HSE predicts that M'-type YTaO$_4$ has a shortest center-to-vertex distance in the Ta coordination polyhedron of 1.864 Å and a largest Ta–ligand distance in the first coordination shell of 2.190 Å.

r²SCAN predicts that monoclinic Au4 Ga2 La3 (space group C2/m, monoclinic) has a principal EFG component V$_{zz}$ at the Ga site of 10.2 ×10²¹ V/m², an EFG asymmetry (Ga) of 0.13, an abs(C$_Q$) for Ga of 42.3 MHz and a Ga NQR frequency ν$_{NQR}$ (highest line) of 21.2 MHz.

r²SCAN gives monoclinic Ca2 N5 W2 (space group C2/m, monoclinic) a total DOS at the Fermi energy calculated with SOC of 0.15 per eV per atom and a SOC-corrected cohesive energy of 5.74 eV/atom.

r²SCAN predicts that orthorhombic Ga1 Si1 Zr2 (space group Amm2, orthorhombic) has a C11 of 244 GPa, a C12 of 103 GPa, a C13 of 55.5 GPa, a C22 of 207 GPa, a C23 of 71.3 GPa and a C33 of 307 GPa.

r2SCAN with HSE06 band edges gives N on S's site in Dy2ZnS4 (space group Pnma) (site 4c at 0.41 0.25 0.27, in the growth that favours it most) a formation energy with the Fermi level at midgap of 1.04 eV.

r2SCAN with HSE06's shift gives AlSiO$_x$ glass (Al:Si = 69:31) (remark: a learned potential made the glass) a calculated Tauc gap of 5.999 eV and an optical constant n at 633 nm of 1.622.

r2SCAN+U gives tetragonal Ca1 In1 Mo2 O8 (space group I$\bar{4}$, tetragonal) a net spin moment of 0.00 μ_B/atom.

r2SCAN+rVV10 predicts that rhombohedral K3 Na1 Np3 Se8 (space group R$\bar{3}$m, rhombohedral) has a number of 3p electrons per potassium atom in filled states of 6.0, an occupied K 3p band center relative to the valence band maximum of -13.59 eV, a number of 6d electrons per neptunium atom in filled states of 2.3, a number of 5f electrons per neptunium atom in filled states of 3.9, an occupied Np 5f band center relative to the valence band maximum of -0.92 eV and a number of 4p electrons per selenium atom in filled states of 4.6.